Calculated properties

Calculations on TlNi<sub>3</sub>S<sub>3</sub> [P6<sub>3</sub>/m] with r2SCAN yield a calculated density of 6.09 g/cm3, an energy above the convex hull of competing phases of 25 meV per atom, a cohesive energy of the solid of 4.00 eV atom⁻¹ and a D(E<sub>F</sub>) of 0.11 per eV per atom.

With r2SCAN, we obtain for Cu3Au-type Mg<sub>3</sub>In a calculated density of 3.52 g/cm3, an energy above the convex hull of competing phases of -8 meV per atom, a cohesive energy of the solid of 2.00 eV atom⁻¹ and a D(E<sub>F</sub>) of 0.37 per eV per atom.

With r2SCAN, we obtain for melt-quenched amorphous Fe<sub>0.74</sub>Si<sub>0.13</sub>B<sub>0.09</sub>Zr<sub>0.02</sub>Co<sub>0.01</sub>Cu<sub>0.01</sub> (remark: a learned potential made the glass) a mass density (ρ) of 7.04 g/cm3.

Calculations on LaCoC [P42/mmc] with PBEsol yield a calculated density of 6.97 g/cm3 and a D(E<sub>F</sub>) of 0.65 per eV per atom.

With PBEsol, we obtain for TaWCr [Imma] a calculated density of 15.14 g/cm3, an energy above the convex hull of competing phases of 111 meV per atom and a D(E<sub>F</sub>) of 0.91 per eV per atom.

Calculations on IrSiSe [P2<sub>1</sub>/c] with r2SCAN+rVV10 yield a calculated density of 9.63 g/cm3, an energy above the convex hull of competing phases of -38 meV per atom and a cohesive energy of the solid of 5.68 eV atom⁻¹.

Calculations on Sr<sub>2</sub>OsH<sub>6</sub> [Fm-3m] with r2SCAN yield a calculated density of 5.585 g/cm3, an average nearest-neighbor distance ⟨d<sub>NN</sub>⟩ of 1.941 angstrom, a lattice constant a of 7.617 angstrom and an average nearest-neighbor distance around Sr (CN = 12) of 2.699 angstrom.

With r2SCAN+rVV10, we obtain for Bi<sub>2</sub>Mn<sub>2</sub>O<sub>3</sub>S<sub>2</sub> [I4/mmm] a calculated density of 7.43 g/cm3 and a cohesive energy of the solid of 4.25 eV atom⁻¹.

Calculations on Nb<sub>2</sub>MoAl [P4<sub>2</sub>/mmc] with r2SCAN yield a calculated density of 7.72 g/cm3, an energy above the convex hull of competing phases of 58 meV per atom, a cohesive energy of the solid of 5.75 eV atom⁻¹ and a D(E<sub>F</sub>) of 0.99 per eV per atom.

With r2SCAN, we obtain for Li<sub>3</sub>In<sub>2</sub>Se<sub>4</sub>F [Cm] a calculated density of 4.24 g/cm3, an energy above the convex hull of competing phases of 22 meV per atom and a cohesive energy of the solid of 3.50 eV atom⁻¹.

With r2SCAN+rVV10, we obtain for Ba7HfN6 [Pbcn] a calculated density of 6.36 g/cm3, an energy above the convex hull of competing phases of 18 meV per atom and a cohesive energy of the solid of 4.59 eV atom⁻¹.

Calculations on FeCo<sub>8</sub> [P-31m] with r2SCAN yield a calculated density of 8.90 g/cm3, a cohesive energy of the solid of 4.72 eV atom⁻¹ and a D(E<sub>F</sub>) of 0.67 per eV per atom.